Simulation summary

cubic Au(111) on a tetragonal Ba2HfS4(001) substrate / r2SCAN+rVV10 with HSE06 band edges (remark: this method failed a lab check: a barrier's change between two metals on one substrate) / electron injection barrier: 0.0610 eV / hole injection barrier: 1.56 eV
amorphous Ta0.8Zr0.2O2.4 on 4H-SiC / dielectric-dependent PBE0 (remark: a learned potential made the glass) / calculated insulator bandgap Eg: 5.563 eV
Li2LaIO6 (R-3) / r2SCAN / formation energy from the elements: -1.89 eV atom⁻¹
Li2PHSe4 (Pmn21) / r2SCAN / splitting of the top two valence bands: 0.25 eV
CrTeSe (P21/m) / HSE06 / calculated electronic band gap: 0.00 eV
Cu4AgZn8 (I4/mmm) / r2SCAN / spectral width of the indefinite-permittivity range: 0.00 eV / mean interband ε″ (800–2500 nm): 57
Nb3Ru5B2 (niobium ruthenium boride) (P4/mbm), (110) slab, terminated by 2 Ru, with Nb2Ru2B2 beneath / r2SCAN / WF: 4.09 eV
Ag2Ga2STe3 (C2), under an applied pressure of 1.5 GPa / PBEsol / min. optical phonon freq. at Γ (imag. as negative): 21.44 1/cm
SiC(110) [F-43m]/cubic ScN(100) stack / r2SCAN+rVV10 with HSE06 band edges / valence-band edge of SiC above that of ScN: -0.817 eV / conduction-band edge of SiC above that of ScN: 0.483 eV
gray tin (Sn), (001)-plane biaxial strain: -1.2% / HSE06 / calculated electronic band gap: 0.00 eV; vs expt.: unstrained Sn (α, Fd-3m): band gap = 0.0 eV (300 K)
Zr3TiC2Sn2 (P3m1) / r2SCAN / elastic constant C33: 254.5 GPa / elastic constant C44: 94.68 GPa / Voigt-Reuss-Hill Poisson ratio ν_VRH: 0.232 / vL (polycrystal): 6.046 km/s / polycrystalline shear wave velocity: 3.571 km/s / elastic Debye temperature θD: 455.6 K
EuMn4Al8 intermetallic (I4/mmm) / r2SCAN / first-neighbor distance r(Mn–Al): 2.59 Å / first-neighbor distance r(Eu–Al): 3.06 Å
Pb8SiC7 (P3m1), at 2 GPa / LAK / calculated electronic band gap: 0.00 eV
CsLiZnSe2 (cesium lithium zinc selenide) (I-4m2) / r2SCAN / min. optical phonon freq. at Γ (imag. as negative): 57.44 1/cm / lattice thermal conductivity at 300 K, averaged over x, y and z: 2.211 W/mK / phonon thermal conductivity perpendicular to the c-axis at 300 K: 2.677 W/mK / lattice thermal conductivity (κxx + κyy + κzz)/3 at 300 K with one isotope per element: 2.267 W/mK
Rb3Tm2Cu4Br13 (rubidium thulium copper bromide) (Pn-3) / r2SCAN+rVV10 shifted to the HSE06 gap (remark: 4f levels left out) / static index of refraction (electronic only): 1.88 / electronic dielectric constant: 3.53 / optical constant n at 589 nm: 1.93 / Abbe no.: 24 / lowest photon energy with direct absorption coefficient α_dir ≥ 1 μm⁻¹: 3.79 eV / calculated energy difference ΔE (absorption onset minus band gap): 0.04 eV
Rb2RhS2 (rubidium rhodium sulfide) (Immm) / r2SCAN+rVV10 shifted to the HSE06 gap / static index of refraction (electronic only): 2.85 / electronic dielectric constant: 8.12 / zero-frequency electronic birefringence Δn(0): 1.862 / Δn at 589 nm: 2.145 / lowest photon energy with direct absorption coefficient α_dir ≥ 1 μm⁻¹: 1.42 eV